Computed values

With r2SCAN+rVV10, we obtain for orthorhombic Hg2CaSe2S (space group Cmc2_1) a unit-cell volume of 597.4 Å³, a number of atoms in the cell of 24 and a volume per atom of 24.89 Å³. Calculations on hexagonal Al2Rb3H9 (space group P6_3/mmc) with r2SCAN yield a unit-cell volume (Z = 2) of 441.0 Å³. With r2SCAN, we obtain for monoclinic Cr2Sc2CSi2 (space group C2/m) a unit-cell volume of 199.0 Å³ and a number of atoms in the cell of 14. Calculations on monoclinic Hg2ZnMgS4 (space group Cm) with HISS yield a unit-cell volume of 370.5 Å³ and a number of formula units Z of 2. Calculations on orthorhombic Mg9Te2Se5S2 (space group Pmn2_1) with r2SCAN+rVV10 yield a unit-cell volume (Z = 2) of 958.3 Å³. Calculations on monoclinic ordered Sn0.5Ge0.5S0.5Te0.5 (space group Pm) with rev-vdW-DF2 yield a unit-cell volume (8 atoms) of 211.7 Å³ and a volume per atom of 26.46 Å³. With r2SCAN, we obtain for TiV3W8 (space group P-4m2) a unit-cell volume (12 atoms) of 201.2 Å³. With LAK, we obtain for hexagonal zinc telluride (space group P6_422) a unit-cell volume of 165.3 Å³, a number of formula units Z of 3 and a volume per atom of 27.54 Å³. With r2SCAN, we obtain for orthorhombic Al4NiLa (space group Pmma) a unit-cell volume (Z = 2) of 220.1 Å³ and a volume per atom of 18.34 Å³. With r2SCAN, we obtain for cubic Ti5Ca3O12 (space group Ia-3d) a unit-cell volume (160 atoms) of 1978 Å³. With rev-vdW-DF2, we obtain for monoclinic VZrHf2Se8 (space group C2/m) a unit-cell volume of 586.0 Å³, a number of atoms in the cell of 24 and a volume per atom of 24.42 Å³. With PET-OMat-S (machine-learned potential), we obtain for rhombohedral AlScY2N4 (space group R-3m) a unit-cell volume (hexagonal axes) of 296.0 Å³ and a number of formula units Z of 3.